Simulation summary

| crystal | space group | method | result |
|---|---|---|---|
| BaAuAl2Ge | #107 | DFT-r2SCAN | mean Bader effective charge QB of Ba 1.23 e; mean Bader effective charge QB of Au -2.48 e; mean Bader effective charge QB of Al 1.45 e; mean Bader effective charge QB of Ge -1.65 e |
| AgAuO2 | #12 | r2SCAN+rVV10 | mean Bader effective charge QB of Ag 0.68 e; mean Bader effective charge QB of Au 1.10 e; mean Bader effective charge QB of O -0.89 e |
| EuFe2Si2 | #139 | DFT-r2SCAN | mean Bader effective charge QB of Eu 1.32 e; mean Bader effective charge QB of Fe 0.02 e; mean Bader effective charge QB of Si -0.68 e |
| C12H13Br2N3Pd | #2 | r2SCAN+rVV10 | mean Bader effective charge QB of N -1.33 e; mean Bader effective charge QB of H 0.08 e; mean Bader effective charge QB of Pd 0.59 e; mean Bader effective charge QB of C 0.28 e; mean Bader effective charge QB of Br -0.52 e |
| Ru2TaGe | I4/mmm | DFT-r2SCAN | mean Bader effective charge QB of Ru -0.72 e; mean Bader effective charge QB of Ta 1.42 e; mean Bader effective charge QB of Ge 0.03 e |
| C16H13NO3S2 | #4 | r2SCAN+rVV10 | mean Bader effective charge QB of C 0.02 e; mean Bader effective charge QB of H 0.11 e; mean Bader effective charge QB of O -1.32 e; mean Bader effective charge QB of N -1.41 e; mean Bader effective charge QB of S 1.80 e |
| Y6Ni2Zn | #71 | DFT-r2SCAN | mean Bader effective charge QB of Y 1.05 e; mean Bader effective charge QB of Ni -2.02 e; mean Bader effective charge QB of Zn -2.27 e |
| La5AuTe4 | #87 | r2SCAN+rVV10 | mean Bader effective charge QB of La 1.53 e; mean Bader effective charge QB of Au -1.96 e; mean Bader effective charge QB of Te -1.42 e |
| Ti6PdSn2 | #189 | DFT-r2SCAN | mean Bader effective charge QB of Ti 1.00 e; mean Bader effective charge QB of Pd -2.42 e; mean Bader effective charge QB of Sn -1.78 e |
| K2Na2P2S6 | #12 | r2SCAN+rVV10 | mean Bader effective charge QB of K 0.83 e; mean Bader effective charge QB of Na 0.86 e; mean Bader effective charge QB of P 1.36 e; mean Bader effective charge QB of S -1.02 e |
| Ag5Au6Ge | #71 | DFT-r2SCAN | mean Bader effective charge QB of Ag 0.22 e; mean Bader effective charge QB of Au -0.25 e; mean Bader effective charge QB of Ge 0.38 e |
| ScGeTaO6 | P42nm | DFT-r2SCAN | mean Bader effective charge QB of Sc 2.15 e; mean Bader effective charge QB of Ge 2.58 e; mean Bader effective charge QB of Ta 3.05 e; mean Bader effective charge QB of O -1.30 e |